{"formula": "tetragonal Ga2SiTe", "sg": "I-42d", "case": "light: 520, lifetime: 1, gap: G0W0, bands: semilocal", "xc": "a photovoltaic cell's simulation (drift-diffusion, with G0W0's gap and AMSET on r2SCAN's bands)", "cell efficiency under the laser at 520 nm [%]": 34.4, "open-circuit voltage under the laser at 520 nm [V]": 1.03, "short-circuit current per watt under the laser at 520 nm [mA/W]": 401, "fill factor under the laser at 520 nm [%]": 84}
{"formula": "trigonal AcLi2RbSb2", "sg": "P-3m1", "xc": "r2SCAN+rVV10", "mean electron mass [m_e]": 0.69}